Simulation summary

formula, symmetry, functional, result
Ag6AlF12, R-3, r2SCAN, unit cell volume (hexagonal axes) 790.6 Å³; number of formula units Z 3
La2Lu2N3F3, Pm, r2SCAN, conventional cell volume (10 atoms) 157.7 Å³
barium lithium aluminum oxide Ba2LiAlO4, P4/mmm, SevenNet-0 (machine-learned potential), unit cell volume 124.5 Å³; number of formula units Z 1
magnesium zinc fluoride MgZnF4, I4_1md, PET-MAD-S 1.6+D3(BJ) (machine-learned potential), conventional cell volume 265.9 Å³; number of formula units Z 4
RhPoBr, C2/m, rVV10, cell volume V (12 atoms) 320.0 Å³; volume per atom 26.67 Å³
lanthanum copper oxide LaCuO3, R-3c, r2SCAN+U, unit cell volume (hexagonal axes) 346.2 Å³; number of atoms in the cell 30
tantalum telluride Ta5Te2, I4/mmm, rev-vdW-DF2, unit cell volume (14 atoms) 296.2 Å³
InAl3N3Sb, P3m1, PBEsol, unit cell volume (8 atoms) 124.3 Å³
LiBi, P4/mmm, r2SCAN, conventional cell volume 47.80 Å³; number of formula units Z 1
AlFe, Pm-3m, PBEsol, unit cell volume 23.05 Å³; number of atoms in the cell 2; volume per atom 11.53 Å³
YMg14Bi, Amm2, r2SCAN, unit-cell volume 757.1 Å³; number of formula units Z 2
Cs2MoOBr5, I4mm, r2SCAN, unit-cell volume (18 atoms) 625.0 Å³